Crystal & Space group & Functional & Fermi-level DOS including spin-orbit effects [per eV per atom] \\
\hline
ScPdAu & I4mm & r²SCAN & 0.54 \\